Task: estimate the r²SCAN result for WRh6Pt2 [C2/m].
Answer: interband ε2 (3 eV) 22 and interband ε2 (5 eV) 5.4

Task: estimate the PBEsol+SOC result for SnW3Se5Te3 [P3m1].
Answer: density of states within about 0.4 eV of the Fermi level 0.481 states/eV per atom

Q: What does r²SCAN give for Ba2ZnSi2O7 [C2/c]?
A: The hole mass (at 30° from the normal to the bc plane) is 2.0 m_e, the hole mass (along b) is 3.2 m_e and the hole mass (at 30° from c) is 12 m_e.

Task: estimate the r2SCAN+rVV10 with HSE06 band edges result for thallium substituting for lead in rock salt PbSe [Fm-3m] (at the defect's most favorable μ limit).
Answer: formation energy with Fermi level at valence band top (charge 0) 0.20 eV and formation energy with Fermi level at valence band top (charge -1) 0.20 eV

Task: estimate the r2SCAN+rVV10 result for Bi4O5S [Pcc2].
Answer: volume 17.4 Å³ per atom

Q: What does r²SCAN give for K3Ca(CO3)(PO4) [P21/m] (remark: has imaginary modes; without LO-TO splitting)?
A: The highest zone-center phonon is 1494 cm⁻¹.

Q: What does GGA-PBEsol give for MgY2Zn [Fm-3m]?
A: The lowest optical phonon at the zone centre (negative if imaginary) is 103.1 cm⁻¹, the electron-phonon coupling constant λ is 0.562 and the electrons' mean free path at 300 K is 1.913 nm.

Task: estimate the r2SCAN+rVV10 shifted to the HSE06 gap result for BaYCuTeS2 [Cmcm].
Answer: refractive index at 589 nm (along a) 2.76, refractive index at 589 nm (along b) 2.67 and refractive index at 589 nm (along c) 2.78

Task: estimate the r2SCAN with HSE06 band edges result for Ho on Zn's site in Mg2ZnSeS2 [Cmc21] (remark: further charges may be stable; 4f levels left out).
Answer: transition level above valence band (+1/0) 3.41 eV and transition level below conduction band (+1/0) 0.40 eV

In the lab, SmAlO3 (Pnma) shows a formation enthalpy of -1790 kJ/mol (perovskite, 298 K).
Q: What does BLYP give for SmAlO3 [Pnma]?
A: The formation energy is -3.38 eV per atom.

Task: estimate the r²SCAN result for HfTi8 [I4/mmm].
Answer: magnetic moment 0.00 μB per atom

Q: What does r2SCAN with spin–orbit coupling give for NbO2I [Pnma] (remark: The undoped crystal's own electrons and holes change the coefficient by 10 μV/K or more up to 10¹⁸ per cm³ at 900 K, and the second set's often at heavier doping and lower temperature too. Those values hang on the gap, and on giving electrons and holes the same relaxation time. r2SCAN usually makes a gap too narrow. HSE06 gives these bands a gap of 1.67 eV)?
A: The undoped Seebeck coefficient with scattering by density of states (600 K) is -472 μV/K and the undoped Seebeck coefficient with scattering by density of states (900 K) is -233 μV/K.

Task: estimate the r²SCAN result for Ba4InTaO8 [Cmmm] (at 300 K).
Answer: frequency below which heat is carried in 100 nm grains (50%) 63 cm-1 and frequency below which heat is carried in 100 nm grains (90%) 317 cm-1

Task: estimate the r2SCAN with spin–orbit coupling result for electron carriers in Sr2CaAl2As4 [C2/m] (remark: The undoped crystal's own electrons and holes change the coefficient by 10 μV/K or more up to 10¹⁸ per cm³ at 600 K and up to 10¹⁹ at 900 K, and the second set's often at heavier doping and lower temperature too. Those values hang on the gap, and on giving electrons and holes the same relaxation time. r2SCAN usually makes a gap too narrow. HSE06 gives these bands a gap of 0.78 eV).
Answer: Seebeck coefficient at 300 K (doping 1e+18 per cm³) -397 μV/K, Seebeck coefficient at 300 K (doping 1e+19 per cm³) -209 μV/K, Seebeck coefficient at 300 K (doping 1e+20 per cm³) -74 μV/K and Seebeck coefficient at 300 K (doping 1e+21 per cm³) -21 μV/K

Task: estimate the SCC-DFTB+LJ (tight binding) result for C28H30O2S2 [P-1] (at 3 GPa) (remark: doubtful).
Answer: hole mass (harmonic mean over directions) 3.750 m_e

Q: What does r2SCAN with HSE06 band edges give for V3Pd on diamond(111) (remark: this method failed its lab check)?
A: The electron barrier is 3.89 eV and the hole barrier is 1.41 eV.